DFT results

1. Nb₃GeN [Cmcm]: DFT (r2SCAN) shear modulus of elasticity 101 GPa, Young's modulus 263 GPa, Poisson's coefficient ν 0.31, D_calc 8.38 g/cm³, hydrostatic bulk modulus 223 GPa, universal anisotropy index A^U 0.51
2. MnPd₈Te₂ [C2/m]: DFT (r2SCAN) shear modulus of elasticity 31.4 GPa, Young's modulus 86.0 GPa, Poisson's coefficient ν 0.37, D_calc 10.4 g/cm³, hydrostatic bulk modulus 98.2 GPa, universal anisotropy index A^U 1.6